First-principles data

## Ti₃CAs [Cmcm, no. 63]
r²SCAN results
superconducting temperature at other mu star (0.10): 0.16 K
superconducting temperature at other mu star (0.16): 0.00 K

## Al₃Pd₅ [Pbam, no. 55]
r²SCAN results
superconducting temperature at other mu star (0.10): 0.00 K
superconducting temperature at other mu star (0.16): 0.00 K

## PtYP [P6̄m2, no. 187]
r²SCAN results
superconducting temperature at other mu star (0.10): 0.69 K
superconducting temperature at other mu star (0.16): 0.10 K

## Ga₂Pt₂ScY [P3̄m1, no. 164]
r²SCAN results
superconducting temperature at other mu star (0.10): 1.8 K
superconducting temperature at other mu star (0.16): 0.75 K

## NiAs-type PdSb
r²SCAN results
superconducting temperature at other mu star (0.10): 1.5 K
superconducting temperature at other mu star (0.16): 0.54 K

## Mo₅As₄ [I4/m, no. 87]
r²SCAN results
superconducting temperature at other mu star (0.10): 1.3 K
superconducting temperature at other mu star (0.16): 0.22 K

## GaAuBa [P2₁3, no. 198]
PBEsol + spin-orbit coupling results
superconducting temperature at other mu star (0.10): 0.00 K
superconducting temperature at other mu star (0.16): 0.00 K

## L12 Au₃Cu
r²SCAN results
superconducting temperature at other mu star (0.10): 0.00 K
superconducting temperature at other mu star (0.16): 0.00 K

## Ni₂Si [Pmmn, no. 59]
r²SCAN results
superconducting temperature at other mu star (0.10): 0.00 K
superconducting temperature at other mu star (0.16): 0.00 K

## ScGe [I4₁/amd, no. 141]
r²SCAN results
superconducting temperature at other mu star (0.10): 1.1 K
superconducting temperature at other mu star (0.16): 0.18 K

## Ni₂₀Ti₃B₆ [Fm3̄m, no. 225]
r²SCAN results
superconducting temperature at other mu star (0.10): 0.16 K
superconducting temperature at other mu star (0.16): 0.00 K

## L10 PtZn [P4/mmm]
r²SCAN results
superconducting temperature at other mu star (0.10): 0.00 K
superconducting temperature at other mu star (0.16): 0.00 K